## monoclinic Al$_{2}$CuNi$_{2}$ (C2/c)
r²SCAN results
reflectivity (450 nm): 40 %
reflectivity (550 nm): 51 %
reflectivity (633 nm): 58 %
reflectivity (650 nm): 60 %

## tetragonal SnHgAg$_{2}$S$_{4}$ (I$\bar{4}$2m)
r2SCAN+rVV10 results
shear modulus μ: 12.5 GPa
E: 35.0 GPa
Poisson's ratio: 0.40
theoretical density: 5.66 g/cm3
K: 60.7 GPa
universal anisotropy factor A$_{U}$: 1.2
observed: SnHgAg2S4 (orthorhombic): density 5.774 g/cm³ (calculated from lattice parameters, X-ray)